- CsTmCdBr6 (space group P312): r²SCAN+rVV10 distance to the next valence band 0.00 eV
- Al$_2$ZnCuIr$_2$Zr$_3$ (space group Amm2): DFT (r2SCAN) interband ε2 (3 eV) 15, interband ε2 (5 eV) 10
- SnBe$_2$Sr$_2$O$_6$ (space group R$\bar{3}$m): DFT (r2SCAN) quadrupole coupling size (Be) 1.68 MHz, highest NQR line (Be) 0.842 MHz, field gradient Vzz (Sn) -3.18 ×10²¹ V/m², field gradient's asymmetry (Sn) 0.00, field gradient Vzz (O) 5.22 ×10²¹ V/m², field gradient's asymmetry (O) 0.56
- IrFeZrHf (space group F$\bar{4}$3m): DFT (r2SCAN) electrons per atom (filled shells, Hf 5d) 3.0, band centre from the Fermi level (filled shells, Hf 5d) -2.80 eV, electrons per atom (filled shells, Zr 4d) 3.1, band centre from the Fermi level (filled shells, Zr 4d) -2.80 eV, electrons per atom (filled shells, Fe 3d) 6.9, band centre from the Fermi level (filled shells, Fe 3d) -1.64 eV
- Zn$_3$SeTe$_2$ (space group C222): DFT-PBEsol energy of formation -0.3 eV/atom
- BeAg2SnSe4 (space group I-42m): DFT-PBEsol volume 24 Å³/atom
- Al$_4$CoY$_2$Ge$_2$ (space group I4/mmm): DFT (r2SCAN) resistivity times mean free path along worst axis 121 ×10⁻¹⁶ Ω m²
- Li2MgGeSe3S (space group P1): DFT-PBEsol volume 23 Å³/atom
- AlLiP$_4$O$_{12}$ (space group Pbcn): DFT (r2SCAN) gap slope with pressure 68.0 meV/GPa, theoretical gap slope with log volume -3.18 eV, theoretical least direct gap slope with log volume -3.18 eV, hydrostatic bulk modulus 46.7 GPa
- a-Ge$_{31}$Te$_{50}$Se$_{19}$ (at.%): r²SCAN+rVV10 (remark: a learned potential made the glass; this method failed its lab check; its conductivities tend to be low) Allen-Feldman thermal conductivity (100 K) 0.122 W/(m K), Allen-Feldman thermal conductivity (150 K) 0.127 W/(m K), Allen-Feldman thermal conductivity (200 K) 0.129 W/(m K), Allen-Feldman thermal conductivity (250 K) 0.130 W/(m K), Allen-Feldman thermal conductivity (400 K) 0.131 W/(m K), Allen-Feldman thermal conductivity (500 K) 0.131 W/(m K)
- Ni5Cu2Ga2 (space group C2/m): DFT (r2SCAN) electrons per atom (filled shells, Ga 4p) 2.6, band centre from the Fermi level (filled shells, Ga 4p) -4.29 eV
- V$_2$BaF$_{12}$ (space group C2): r²SCAN+rVV10 exfoliation energy 10.3 meV/Å², exfoliation energy 15 meV/atom, layer ionisation energy 10.40 eV, layer electron affinity 6.90 eV, layer thickness between outermost nuclei 7.74 Å
- BiOsNb (space group F$\bar{4}$3m): hybrid DFT (HSE06) (remark: without LO-TO splitting) top optical phonon 184 cm-1
- RbH$_2$PO$_2$ (space group Pnma): hybrid DFT (HSE06) theoretical band gap 6.8 eV
- 1L-ZrS$_3$/1L-WS$_2$: HSE06 with r²SCAN's spin-orbit shift theoretical lower sheet's gap 2.04 eV, theoretical upper sheet's gap 2.01 eV
- Ta$_2$SrBa$_3$O$_9$ (space group P$\bar{3}$m1), substitutional Zn impurity at the Ta site, 1 in 4: DFT (r2SCAN) substitution energy 11.6 eV
- Nb2RhTe4 (space group C2/m): DFT (r2SCAN) elastic constant (C44) 44.8 GPa, elastic constant (C55) 39.0 GPa, elastic constant (C66) 40.8 GPa, elastic constant (C15) -4.9 GPa, elastic constant (C25) 15.9 GPa, elastic constant (C35) 9.1 GPa
- AuIr$_3$Y$_4$ (space group P4/mmm), +1% uniaxial strain along [100]: DFT (r2SCAN) theoretical band gap 0.0 eV
- GdRb$_3$Si$_2$O$_7$ (space group P6$_3$/mmc): hybrid DFT (HSE06) theoretical band gap 5.3 eV
- γ-InSe, hole trapped by its own lattice distortion: r²SCAN+rVV10 (remark: no self-trapped carrier was found) trapping energy 0.00 eV
- Ca$_2$TeSe$_2$ (space group I4/mmm): MACE-MPA-0 (machine-learned potential) volume 28 Å³/atom
- SnIrYb (space group P$\bar{6}$2m): DFT (r2SCAN) reflectance (450 nm) 43 %, reflectance (550 nm) 50 %, reflectance (633 nm) 55 %, reflectance (650 nm) 55 %
- Ti$_3$ZrPb$_2$Ca$_2$O$_{12}$ (space group P4): DFT (r2SCAN) density 6.21 g/cm³, energy above competing phases 51 meV/atom, cohesive energy 6.18 eV/atom
- Ga$_4$Ru$_3$Y$_2$ (space group Fmmm): DFT (r2SCAN) energy of formation -0.5 eV/atom
- ZnAg$_5$Li$_6$ (space group C2/m): DFT (r2SCAN) mean Bader charge (Li) 0.85 e, mean Bader charge (Ag) -0.90 e, mean Bader charge (Zn) -0.62 e
- Pd$_6$Hf$_5$Mg (space group Immm): DFT (r2SCAN) nearest neighbours (Hf–Pd) 2.78 Å, nearest neighbours (Mg–Pd) 2.93 Å
- GaZnPdRu(110) surface (space group F$\bar{4}$3m), 8.5 Å film: DFT (r2SCAN) mean distance to the nearest neighbour 2.559 Å, distance between the film's outermost nuclei 6.631 Å, shortest distance between two atoms 2.514 Å
- MnGe$_4$ (space group Fmmm): DFT-PBEsol energy of formation 0.0 eV/atom
- Sr5(AsO4)3(O2) (space group P63/m): DFT (r2SCAN) hydrostatic bulk modulus 72.2 GPa
- Al$_3$RuZr$_2$ (space group R$\bar{3}$m): DFT (r2SCAN) electrons per atom (filled shells, Zr 4d) 3.0, band centre from the Fermi level (filled shells, Zr 4d) -1.72 eV, electrons per atom (filled shells, Ru 4d) 7.5, band centre from the Fermi level (filled shells, Ru 4d) -2.31 eV, electrons per atom (filled shells, Al 3p) 2.3, band centre from the Fermi level (filled shells, Al 3p) -3.20 eV
- Ba$_2$OSe (space group I$\bar{4}$2d): r²SCAN+rVV10 electrons per atom (filled shells, Ba 5p) 5.9, band centre from the valence band top (filled shells, Ba 5p) -11.59 eV, electrons per atom (filled shells, O 2p) 5.4, band centre from the valence band top (filled shells, O 2p) -1.41 eV, electrons per atom (filled shells, Se 4p) 5.4, band centre from the valence band top (filled shells, Se 4p) -0.63 eV
- Zn$_2$Cd$_3$S$_2$Te$_3$ (space group R3m): hybrid DFT (HSE06) theoretical smallest direct gap 0.799 eV